compound & symmetry & method & result \\
\hline
HfRuCoSi & F-43m & OFR2 & cell volume V 218.6 Å³; number of formula units Z 4 \\
hexagonal close-packed Nb & - & PET-OMat-S (machine-learned potential) & cell volume V 37.72 Å³; number of atoms in the cell 2 \\
cubic Lu₂O₃ & - & hybrid DFT (HSE06) & cell volume V 1122 Å³; number of atoms in the cell 80 \\
orthorhombic BeF₃Rb & P2₁2₁2₁ & hybrid DFT (HSE06) & cell volume V 339.1 Å³; number of atoms in the cell 20 \\
trigonal C₂Cu₅S & P3 & DFT (r2SCAN) & cell volume V 706.7 Å³; number of formula units Z 7 \\
ramsdellite O₂Ti & Pnma & DFT (r2SCAN) & cell volume V (12 atoms) 136.6 Å³; volume per atom 11.38 Å³ \\
CrB-type BNi & - & DFT-PBE & cell volume V (Z = 4) 64.74 Å³ \\
hexagonal InLa₂ & P6₃/mmc & DFT (r2SCAN) & cell volume V (6 atoms) 198.6 Å³; volume per atom 33.10 Å³ \\